At the r²SCAN with spin–orbit coupling level, Fe2Ni5Pt4 in C2/m shows a magnetocrystalline anisotropy coefficient of 2.15 MJ/m³, an E_MCA of 0.27 meV per magnetic atom, an anisotropy field B_a of 5.6 T, a magnetic hardness parameter of 1.70, a theoretical maximum energy product of 186 kJ/m³ and a magnetic polarization J (spin only) of 0.97 T. At the r²SCAN with spin–orbit coupling level, YFe4B in P6/mmm shows a magnetocrystalline anisotropy coefficient of -1.14 MJ/m³, an E_MCA of -0.14 meV per magnetic atom and a magnetic polarization J (spin only) of 1.24 T. According to r²SCAN with spin–orbit coupling, RbSn2VBr8 in P-1, no. 2 has a magnetocrystalline anisotropy coefficient of 0.063 MJ/m³ and a magnetic polarization J (spin only) of 0.06 T. According to r²SCAN with spin–orbit coupling, Mn2Pd7Cu2 in Imm2, no. 44 has a magnetocrystalline anisotropy coefficient of 0.25 MJ/m³ and an E_MCA of 0.13 meV per magnetic atom. According to r²SCAN with spin–orbit coupling, KFe(CO3)2 in R-3, no. 148 has a magnetocrystalline anisotropy coefficient of 0.022 MJ/m³. According to r²SCAN with spin–orbit coupling, Zr4VZn3 in P4/mmm, no. 123 has a magnetocrystalline anisotropy coefficient of 0.25 MJ/m³ and an E_MCA of 0.24 meV per magnetic atom. According to r²SCAN with spin–orbit coupling, VFeCoRu in Pmmm, no. 47 has a magnetocrystalline anisotropy coefficient of 0.73 MJ/m³, an E_MCA of 0.12 meV per magnetic atom, an anisotropy field B_a of 1.4 T, a magnetic hardness parameter of 0.74, a theoretical maximum energy product of 331 kJ/m³ and a magnetic polarization J (spin only) of 1.29 T. According to r²SCAN with spin–orbit coupling, CrTiS4 in C2/m, no. 12 has a magnetocrystalline anisotropy coefficient of 0.080 MJ/m³, an E_MCA of 0.055 meV per magnetic atom, an anisotropy field B_a of 0.86 T, a magnetic hardness parameter of 1.35, a theoretical maximum energy product of 11 kJ/m³ and a magnetic polarization J (spin only) of 0.23 T. According to r²SCAN with spin–orbit coupling, YTa2Fe9 in R-3m, no. 166 has a magnetocrystalline anisotropy coefficient of 4.19 MJ/m³, an E_MCA of 0.48 meV per magnetic atom, an anisotropy field B_a of 8.2 T, a magnetic hardness parameter of 1.78, a theoretical maximum energy product of 331 kJ/m³ and a magnetic polarization J (spin only) of 1.29 T. At the r²SCAN with spin–orbit coupling level, Fe5Rh2Pt in I4/mmm, no. 139 shows a magnetocrystalline anisotropy coefficient of -1.17 MJ/m³ and a magnetic polarization J (spin only) of 2.02 T. According to r²SCAN with spin–orbit coupling, FeGaF6 in R-3, no. 148 has a magnetocrystalline anisotropy coefficient of 0.028 MJ/m³ and an E_MCA of 0.017 meV per magnetic atom. According to r²SCAN with spin–orbit coupling, Zn2FeRh3O8 in R-3m, no. 166 has a magnetocrystalline anisotropy coefficient of 0.33 MJ/m³ and an E_MCA of 0.31 meV per magnetic atom. At the r²SCAN with spin–orbit coupling level, CoNiRhPt in I-4m2, no. 119 shows a magnetocrystalline anisotropy coefficient of -0.82 MJ/m³, an E_MCA of -0.13 meV per magnetic atom and a magnetic polarization J (spin only) of 1.02 T. At the r²SCAN with spin–orbit coupling level, Rb2MnTe2 in Ibam shows a magnetocrystalline anisotropy coefficient of 0.052 MJ/m³ and an E_MCA of 0.063 meV per magnetic atom. According to r²SCAN with spin–orbit coupling, CrRh3Ga2 in Cmmm, no. 65 has a magnetocrystalline anisotropy coefficient of 0.36 MJ/m³ and an E_MCA of 0.19 meV per magnetic atom. According to r²SCAN with spin–orbit coupling, CsCdMnCl6 in C2, no. 5 has a magnetocrystalline anisotropy coefficient of 0.24 MJ/m³, an E_MCA of 0.42 meV per magnetic atom and a magnetic polarization J (spin only) of 0.16 T.